Calculated properties

BaMgPdAl (R3m, #160) was studied in r2SCAN, where its average net Bader charge per Ba atom equals 1.12 e, its average net Bader charge per Mg atom equals 1.19 e, its average net Bader charge per Pd atom equals -2.68 e and its average net Bader charge per Al atom equals 0.36 e.
Within r2SCAN, Nb4GaSb2 (I4/mcm, #140) is found to have an average net Bader charge per Nb atom of 0.68 e, an average net Bader charge per Ga atom of -0.87 e and an average net Bader charge per Sb atom of -0.93 e.
Within r2SCAN, DyWO4Cl (C2/m, #12) is found to have an average net Bader charge per Dy atom of 2.28 e, an average net Bader charge per W atom of 3.00 e, an average net Bader charge per O atom of -1.13 e and an average net Bader charge per Cl atom of -0.74 e.
Within r²SCAN+U, KBe3VF9 (P-6c2, #188) is found to have an average net Bader charge per K atom of 0.93 e, an average net Bader charge per Be atom of 1.79 e, an average net Bader charge per V atom of 1.65 e and an average net Bader charge per F atom of -0.88 e.
Ag2IF·H2O (P2_1, #4) was studied in r²SCAN+rVV10, where its average net Bader charge per Ag atom equals 0.50 e, its average net Bader charge per O atom equals -1.27 e, its average net Bader charge per H atom equals 0.66 e, its average net Bader charge per I atom equals -0.26 e and its average net Bader charge per F atom equals -0.79 e.
FrBi2F7 (Cmmm, #65) was studied in r2SCAN, where its average net Bader charge per Fr atom equals 0.95 e, its average net Bader charge per Bi atom equals 2.28 e and its average net Bader charge per F atom equals -0.79 e.
Within r2SCAN, TiRh4Ir (Cmmm) is found to have an average net Bader charge per Ti atom of 1.59 e, an average net Bader charge per Rh atom of -0.24 e and an average net Bader charge per Ir atom of -0.64 e.
Within r2SCAN, Ca2Rh3Al9 (C2/c, #15) is found to have an average net Bader charge per Ca atom of 1.29 e, an average net Bader charge per Rh atom of -4.09 e and an average net Bader charge per Al atom of 1.08 e.
ZrCuB (Cmcm) was studied in r2SCAN, where its average net Bader charge per Zr atom equals 1.59 e, its average net Bader charge per Cu atom equals -0.49 e and its average net Bader charge per B atom equals -1.10 e.
Cs2NpI4Cl2 (C2/m, #12) was studied in r²SCAN+U, where its average net Bader charge per Cs atom equals 0.86 e, its average net Bader charge per Np atom equals 2.10 e, its average net Bader charge per I atom equals -0.62 e and its average net Bader charge per Cl atom equals -0.68 e.
ScMgGe (P-62m, #189) was studied in r2SCAN, where its average net Bader charge per Sc atom equals 1.40 e, its average net Bader charge per Mg atom equals 1.50 e and its average net Bader charge per Ge atom equals -2.90 e.
Within r2SCAN, Pd5BiAs (P4/mmm, #123) is found to have an average net Bader charge per Pd atom of -0.15 e, an average net Bader charge per Bi atom of 0.58 e and an average net Bader charge per As atom of 0.19 e.
Within r2SCAN, YGa3 (P6_3/mmc, #194) is found to have an average net Bader charge per Y atom of 1.58 e and an average net Bader charge per Ga atom of -0.53 e.
Within r²SCAN+rVV10, LiAg2PdBr6 (P1) is found to have an average net Bader charge per Li atom of 0.90 e, an average net Bader charge per Ag atom of 0.52 e, an average net Bader charge per Pd atom of 0.68 e and an average net Bader charge per Br atom of -0.44 e.
Within r2SCAN, Ba6Bi2Te3O18 (Immm, #71) is found to have an average net Bader charge per Ba atom of 1.62 e, an average net Bader charge per Bi atom of 2.06 e, an average net Bader charge per Te atom of 3.36 e and an average net Bader charge per O atom of -1.33 e.
Within r²SCAN+rVV10, FrCdCl3 (Pm-3m, #221) is found to have an average net Bader charge per Fr atom of 0.89 e, an average net Bader charge per Cd atom of 1.24 e and an average net Bader charge per Cl atom of -0.71 e.